According to r2SCAN+rVV10 and HSE06, linarite (PbCu(SO4)(OH)2) has a highest longitudinal-optic (LO) polar mode frequency of 3574 cm-1.
At the r²SCAN level, Sr2PdSn2O8 (C2/m) shows a highest longitudinal-optic (LO) polar mode frequency of 658 cm-1.
At the r2SCAN and r2SCAN+rVV10 level, TlTbP2Se6 (P21) shows a highest longitudinal-optic (LO) polar mode frequency of 507 cm-1.
At the r²SCAN level, In2SnTeO8 (Cmmm) shows a highest longitudinal-optic (LO) polar mode frequency of 798 cm-1.
According to r²SCAN, Au1 F6 Li1 (R-3) has a highest longitudinal-optic (LO) polar mode frequency of 669 cm-1.
At the r²SCAN level, F1 O12 P3 Sr5 (P63/m) shows a highest longitudinal-optic (LO) polar mode frequency of 1106 cm-1.
According to r2SCAN and r2SCAN+rVV10, ordered MgSe0.75S0.25 (R3m) has a highest longitudinal-optic (LO) polar mode frequency of 396 cm-1.
According to r2SCAN+U+rVV10 and HSE06, Co5 Ni1 O12 (P-1) has a highest longitudinal-optic (LO) polar mode frequency of 730 cm-1.
According to r²SCAN, CaYCuSeS2 (Cmcm) has a highest longitudinal-optic (LO) polar mode frequency of 322 cm-1.
According to r2SCAN and HSE06, Bi13O20 (I23) has a highest longitudinal-optic (LO) polar mode frequency of 620 cm-1.
According to r²SCAN, alpha-SrCN2 has a highest longitudinal-optic (LO) polar mode frequency of 2160 cm-1.
According to r²SCAN, Y4N2Te2Se (C2/m) has a highest longitudinal-optic (LO) polar mode frequency of 652 cm-1.
According to r2SCAN and HSE06, Cs1 K2 O8 P2 Yb1 (P-3m1) has a highest longitudinal-optic (LO) polar mode frequency of 1165 cm-1.
According to r²SCAN, Ca5 O6 Zn1 (C2/m) has a highest longitudinal-optic (LO) polar mode frequency of 575 cm-1.
At the r2SCAN+U and HSE06 level, LiVSi2O6 pyroxene shows a highest longitudinal-optic (LO) polar mode frequency of 1185 cm-1.
At the PBEsol+U level, La5 O12 V2 (C2) shows a highest longitudinal-optic (LO) polar mode frequency of 751 cm-1.